Mg2Ni3Cu [R-3m] was studied in r2SCAN, where its width of the hyperbolic region equals 0.00 eV and its average imaginary part of the interband relative permittivity (800–2500 nm) equals 37.